DFT results

Crystal & Space group & Method & Surface energy [J/m2] \\
\hline
Lu$_3$RhO$_6$(111) surface & Ia$\bar{3}$ & r²SCAN+rVV10 & 1.44 \\